Computed values

compound, space group, system, functional, remark, result
Na₂Sb₅O₃(SCN)₂F₉, P1̄, 121Sb Mössbauer spectroscopy, r²SCAN+rVV10, -, site-averaged isomer shift δ_IS (rel. to InSb) -5.65 mm/s
CrZr3S8, R-3m, at 300 K, r²SCAN+rVV10, "metallic, and in good metals electrons carry most of the heat; the lattice part leaves out scattering by electrons, so may be too high", a-axis lattice thermal conductivity 6.5 W/m·K; lattice contribution to the b-axis thermal conductivity 6.5 W/m·K; lattice thermal conductivity along the c axis 2.3 W/m·K